Computed values

trigonal TaPtSSe3 (space group No. 156) | rVV10 | unit cell volume: 134.4 Å³ | number of atoms in the cell: 6 | volume per atom: 22.39 Å³
Si3Ge3N8 (space group Pm) | PET-OMat-S+D3(BJ) (machine-learned potential) | unit cell volume (14 atoms): 160.0 Å³ | volume per atom: 11.43 Å³
hexagonal BeAg2SiC2 (space group No. 187) | rev-vdW-DF2 | unit cell volume (Z = 1): 76.89 Å³
monoclinic NiZrS2 (space group No. 12) | r2SCAN+rVV10 | unit cell volume: 270.7 Å³ | number of atoms in the cell: 16 | volume per atom: 16.92 Å³
Zr3Ti5Re (space group P1) | DFT (r2SCAN) | unit cell volume: 170.3 Å³ | number of atoms in the cell: 9
B20 CoSi (space group No. 198) | GFN1-xTB (tight binding) | unit cell volume: 91.87 Å³ | number of atoms in the cell: 8
Mg2SnGeAs2P2 (space group C2) | DFT-PBEsol | unit cell volume: 394.3 Å³ | number of atoms in the cell: 16
rhombohedral LiAlNb2TeSe3Cl3 (space group No. 146) | optB86b-vdW | unit cell volume (hexagonal axes, 66 atoms): 1679 Å³
ilmenite-type LiNbO3 (space group R-3) | SevenNet-l3i5 (machine-learned potential) | unit cell volume (hexagonal axes): 350.5 Å³ | number of formula units Z: 6 | volume per atom: 11.68 Å³
cubic Hg4SSe3 (space group No. 215) | DFT-PBEsol | unit cell volume: 224.9 Å³ | number of formula units Z: 1 | volume per atom: 28.11 Å³
monoclinic Cs2LaBiTe4 (space group No. 10) | DFT (r2SCAN) | unit cell volume: 342.4 Å³ | number of atoms in the cell: 8 | volume per atom: 42.80 Å³
TaCoNiGa (space group P42/mmc) | PET-OMat-S (machine-learned potential) | unit cell volume (Z = 2): 106.0 Å³
tetragonal Li2GeMoN4 (space group No. 82) | PET-OMAD-S (machine-learned potential) | unit cell volume: 188.1 Å³ | number of atoms in the cell: 16 | volume per atom: 11.76 Å³
AlB3N3As (space group P3m1) | GFN1-xTB (tight binding) | unit cell volume (8 atoms): 90.53 Å³
PdSO3 (space group P21/m) | vdW-DF3-opt2 | unit cell volume: 144.1 Å³ | number of formula units Z: 2
cubic Zr3TiSe8 (space group No. 215) | DFT (LDA) | unit cell volume: 266.7 Å³ | number of formula units Z: 1 | volume per atom: 22.23 Å³
trigonal CaPb2F6 (space group No. 147) | DFT (r2SCAN) | unit cell volume: 134.5 Å³ | number of atoms in the cell: 9
rhombohedral PbHg3S2Te2 (space group No. 160) | DFT-PBEsol | unit cell volume (hexagonal axes): 761.4 Å³ | number of formula units Z: 3
SiSSe (space group Ima2) | DFT (LDA) (remark: doubtful: it relaxed to a cell whose proportions differ from the given one's by over 8%) | unit cell volume (Z = 4): 296.3 Å³
monoclinic C2H6Zn (space group No. 14) | PET-OMAD-S+D3(BJ) (machine-learned potential) | unit cell volume: 310.5 Å³ | number of formula units Z: 4
Sc3AsS3 (space group I4132) | DFT (r2SCAN) | unit cell volume: 1196 Å³ | number of formula units Z: 8 | volume per atom: 21.35 Å³
tetragonal AgBaF4 (space group No. 140) | DFT-PBE | unit cell volume (Z = 4): 442.6 Å³
Be2HgZnS4 (space group R3m) | DFT (r2SCAN) | unit cell volume (hexagonal axes): 439.1 Å³ | number of atoms in the cell: 24 | volume per atom: 18.29 Å³
Li2MgBr4 (space group Cmmm) | DFT-PBE | unit cell volume (Z = 2): 341.5 Å³ | volume per atom: 24.39 Å³
H4NBr phase III | HSE06+D3 | unit cell volume (12 atoms): 134.5 Å³
cubic RuPtGa2 (space group No. 225) | DFT (r2SCAN) | unit cell volume (16 atoms): 223.7 Å³
tetragonal Ba2SrRuO6 (space group No. 87) | SOGGA11 (remark: not the ground state) | unit cell volume: 324.2 Å³ | number of atoms in the cell: 20
orthorhombic CoBiTe (space group No. 31) | DFT (r2SCAN) | unit cell volume (Z = 2): 133.7 Å³
hexagonal VWSe2Te2 (space group No. 187) | rVV10 | unit cell volume (Z = 1): 142.8 Å³ | volume per atom: 23.80 Å³
Hf4Zr2FeAs2 (space group Amm2) | HSE12 | unit cell volume: 340.0 Å³ | number of atoms in the cell: 18 | volume per atom: 18.89 Å³
blue gold (AuIn2) | AM05 | unit cell volume (12 atoms): 284.8 Å³
hexagonal LiBi3SiO7 (space group No. 173) | hybrid DFT (HSE06) | unit cell volume (Z = 2): 329.3 Å³